crystal & system & functional & result \\
\hline
Ti & thin (0001)-oriented layer, around 12 Å in thickness & DFT-r2SCAN & average DOS within approximately ±0.2 eV of the Fermi level 1.390 states/eV per atom \\
kotulskite (PdTe) & at p = 2 GPa & DFT-PBEsol & average DOS within approximately ±0.2 eV of the Fermi level 0.464 states/eV per atom; mean magnitude of the group velocity on the Fermi surface 6.054 10⁵ m/s; c-axis Drude plasma frequency 6.872 eV; orientation-averaged ρλ product 9.333 10⁻¹⁶ Ω m²; in-plane ρλ product 11.51 10⁻¹⁶ Ω m²; ρ_0 × λ (∥ c) 6.771 10⁻¹⁶ Ω m² \\